DFT results

Crystal; Space group; Functional; Remark; Result
Gd₂TeO₆; P2₁2₁2₁, no. 19; r²SCAN; -; volume of the unit cell (Z = 4) 492.1 Å³
KMgSbBr₄Cl₂; C2, no. 5; r²SCAN; -; unit cell volume (18 atoms) 594.0 Å³
Hf₆Mo₂WPd₃; Cmmm, no. 65; vdW-DF3-opt2; -; "unit cell volume 430.9 Å³; number of atoms in the cell 24"
HfVGe2; P4/mmm; PBEsol; not the ground state; "unit-cell volume 70.10 Å³; number of formula units Z 1"